dizirconium silicide (Zr2Si) (I4/mcm) (+1.6% biaxial strain in the (001) plane) was studied in AM05, where its near-Fermi-level density of states (DOS, window half-width ≈ 0.2 eV) equals 0.481 states/eV per atom, its strain energy per atom equals 7.803 meV atom⁻¹ and its average in-plane stress (tensile positive) equals 4.148 GPa.

Within r2SCAN+rVV10, NaHgAs (P63mc) is found to have a mass density of 7.50 g cm⁻³, an energy relative to the most stable decomposition products of -1 meV atom⁻¹, an E_coh of 1.99 eV/atom and a total DOS at the Fermi energy of 0.03 per eV per atom.

Within r2SCAN, Sc4HfP5 (Immm) is found to have a Bader volume averaged over Sc sites of 10.5 Å^3, a Bader volume averaged over Hf sites of 13.3 Å^3 and a Bader volume averaged over P sites of 26.0 Å^3.

BaSi(BO3)2 (R-3) (at 600 K) was studied in r2SCAN, where its v_median of heat carriers along the axis of largest κ equals 2.9 km s⁻¹ and its κ-weighted median phonon lifetime for transport along the most conductive direction equals 0.71 ps.

Within PBEsol, Ag2CdZn3Ga2S8 (P1) (-3% uniaxial strain along [010]) is found to have a m_e* of 0.15 m_0.

Within r2SCAN, NiRh7 (Fm-3m) is found to have an average partial charge on nickel by Bader partitioning of 0.33 e and an average partial charge on rhodium by Bader partitioning of -0.05 e.

C12H8CaN2O6 (P21/c) was studied in r2SCAN+rVV10 shifted to the HSE06 gap, where its n(589 nm) at 35° from the a axis equals 1.55, its n (E ∥ b, λ = 589 nm) equals 1.98 and its 589 nm refractive index for polarization 51° off the c-axis equals 2.20.

Within r2SCAN+rVV10, C10H12F8 (P21/c) is found to have a first-neighbor distance r(C–H) of 1.09 Å, a first-neighbor distance r(C–F) of 1.35 Å and a minimum C–C interatomic distance of 1.52 Å.

Within HSE06, Al3SbO7 (R3m) (on the lattice of Al3PO7) is found to have a m_e* of 0.57 m_0.

Ni2MnGeO6 (R3) was studied in r2SCAN+U, where its main component V_zz of the EFG tensor at Mn equals 0.191 ×10²¹ V/m², its EFG asymmetry parameter η at the Mn site equals 0.00, its Mn quadrupolar coupling magnitude equals 1.52 MHz, its highest Mn NQR frequency equals 0.457 MHz, its main component V_zz of the EFG tensor at Ge equals 2.16 ×10²¹ V/m² and its EFG asymmetry parameter η at the Ge site equals 0.00.

Within r2SCAN, Ag2ZnGa (P4/mmm) is found to have a maximum ρλ over the transport axes of 11.2 ×10⁻¹⁶ Ω m².

Within r2SCAN+rVV10 with HSE06 band edges, the fcc Ag (111)/cubic MnS (100) interface (remark: this method failed a lab check: a barrier's change between two metals on one substrate) is found to have a Φ_Bn of 1.40 eV and a Φ_Bp of 1.42 eV.

Within r2SCAN+rVV10 with HSE06 band edges, Te_I in alpha-zirconium diiodide (site 2e at 0.95 0.25 0.65) is found to have a ZPL energy for hole capture by the -1 charge state of 0.48 eV, a reorganization energy for hole capture by the q = -1 defect of 0.10 eV, a mean phonon energy ħω for hole capture at q = -1 of 16 meV, a Huang–Rhys factor S (lower bound, hole capture, q = -1) of 6.3, a classical hole capture barrier from the configuration coordinate diagram (initial charge -1) of 0.37 eV and a PL peak position for radiative hole capture by the -1 charge state of 0.38 eV.

CrMn2Co (Fm-3m) was studied in r2SCAN (remark: metallic, and in good metals electrons carry most of the heat), where its K/G equals 1.41, its longitudinal sound velocity equals 5.51 km s⁻¹, its transverse elastic wave velocity v_t equals 3.32 km s⁻¹, its Debye velocity equals 3.68 km s⁻¹, its θ_D equals 469 K and its minimum phonon thermal conductivity equals 1.2 W/m·K.

Within r2SCAN+rVV10, BaGa2GeS6 (C2/c) is found to have a hull distance of 94 meV atom⁻¹, an E_coh of 4.11 eV/atom and a mass density of 3.53 g cm⁻³. In experiments on BaGa2GeS6 (trigonal, R3), the density is 3.902 g/cm³ (calculated from lattice parameters, X-ray).

Within r2SCAN, MgZr3Zn4 (I4/mmm) is found to have a line resistivity at 8 nm linewidth and 300 K (square cross-section, r2SCAN with any spin-orbit coupling correction) of 56.4 μΩ-cm, an electron transport relaxation time τ_tr at room temperature (Drude model, r2SCAN, incl. any SOC correction) of 17.1 fs, a ρ_ph(77 K) from Ziman's formula (r2SCAN, with any SOC correction) of 6.13 μΩ-cm, a plasma frequency (r2SCAN, with any SOC correction) of 2.83 eV, a r2SCAN phonon-limited temperature coefficient of resistivity α at room temperature with any correction for spin-orbit coupling of 0.357 % per K and a ρ_max/ρ_min over crystal directions of 1.63.

Sr-hardystonite (strontium zinc silicate) was studied in r2SCAN, where its Bader volume averaged over Sr sites equals 17.1 Å^3, its Bader volume averaged over Zn sites equals 10.6 Å^3, its Bader volume averaged over Si sites equals 2.9 Å^3 and its Bader volume averaged over O sites equals 16.4 Å^3.

potassium metaantimonate (KSbO3) (Fd-3m) was studied in r2SCAN, where its Sb quadrupolar coupling magnitude equals 30.5 MHz, its highest Sb NQR frequency equals 9.15 MHz, its main component V_zz of the EFG tensor at O equals 12.2 ×10²¹ V/m², its EFG asymmetry parameter η at the O site equals 0.46, its O quadrupolar coupling magnitude equals 7.57 MHz and its highest O NQR frequency equals 2.19 MHz.

MnZrO3 (R3c) (gap: own, wavelength: 370, thickness: 500) was studied in r2SCAN with independent particles and r2SCAN's gap, where absorption reaches 1 per μm (remark: by direct transitions alone, 0.04 eV above the indirect gap), where its threshold energy hν for an absorption coefficient of 1 per micron equals 2.91 eV.

TlSbTeSe (R3m) was studied in r2SCAN, where its r2SCAN E_g w/o SOC equals 0.19 eV.

Within r2SCAN, the Co2AlSi (100) surface (Fm-3m) (terminated by half a layer of AlSi over 2 Co) is found to have an isotropic surface stress f (tensile positive) of 2.9 N/m.

CuAu8In2 (C2/m) was studied in r2SCAN, where its partial DOS of Cu 3d states at E_F per eV and Cu atom equals 0.098, its partial DOS of Au 5d states at E_F per eV and Au atom equals 0.080, its partial DOS of In 5s states at E_F per eV and In atom equals 0.12 and its partial DOS of In 5p states at E_F per eV and In atom equals 0.41.

Within r2SCAN+U, Y3MnO6 (Cmc21) (remark: without LO-TO splitting) is found to have a highest Γ-point phonon frequency of 636 cm-1.

Within rev-vdW-DF2, NbMoTe4 (Amm2) is found to have a near-Fermi-level density of states (DOS, window half-width ≈ 0.2 eV) of 0.622 states/eV per atom.

PtV2Te3 (P3m1) was studied in r2SCAN+rVV10, where its max. atomic moment equals 2.51 μ_B, its μ_0M equals 0.00 T, its magnitude of the spin polarization at the Fermi level equals 7 % and its E(lowest non-FM order) − E(FM) equals -136 meV per magnetic atom.

Within PBEsol, Zr2AlSi2 (Immm) (remark: without LO-TO splitting) is found to have a highest Γ-point phonon frequency of 441 cm-1.

Y2Rh3Cu (R-3m) was studied in r2SCAN, where its Bader volume averaged over Y sites equals 14.7 Å^3, its Bader volume averaged over Rh sites equals 20.0 Å^3 and its Bader volume averaged over Cu sites equals 13.9 Å^3.

Within r2SCAN, FrBrF4 (Immm) is found to have a Bader volume averaged over Fr sites of 39.2 Å^3, a Bader volume averaged over Br sites of 18.5 Å^3 and a Bader volume averaged over F sites of 16.1 Å^3.

Cs2AgNbSe4 (Fddd) was studied in r2SCAN+rVV10, where its electron density-of-states effective mass equals 4.7 m_0, its effective DOS N_c (T = 300 K) equals 2.5e+20 cm⁻³, its splitting between the lowest and second-lowest conduction bands equals 0.00 eV, its hole effective mass m_h* equals 1.7 m_0, its effective hole mass for density of states calculations equals 4.0 m_0 and its valence band effective density of states N_v at room temperature equals 2e+20 cm⁻³.

Within HSE06+SOC, electrons as charge carriers in NaSr3BiO6 (R-3c) is found to have a Seebeck coefficient (1e+18 cm⁻³ doping, 600 K) of -488 μV/K, a Seebeck coefficient (1e+19 cm⁻³ doping, 600 K) of -292 μV/K and a Seebeck coefficient (1e+20 cm⁻³ doping, 600 K) of -121 μV/K.

dihafnium sulfide (Hf2S) (P63/mmc) (-2.4% uniaxial strain along [1-100]) was studied in HSE12s+SOC, where its calculated band gap equals 0.00 eV.

Within r2SCAN+rVV10 shifted to the HSE06 gap, Ge2P2S6 (Pc) is found to have a static refractive index n(0) of 2.60, a high-frequency dielectric constant of 6.76, an index of refraction n for 589 nm light of 2.78, a long-wavelength birefringence of 0.120, a Δn at 589 nm of 0.165 and an Abbe no. of 11.